[MACE-MPA-0 (machine-learned potential)] Y3PSb2 (I4/mmm): unit cell volume (Z = 2) = 331.4 Å³, volume per atom = 27.62 Å³
[SevenNet-l3i5 (machine-learned potential)] L12 scandium trialuminide (No. 221): unit cell volume (4 atoms) = 69.77 Å³, volume per atom = 17.44 Å³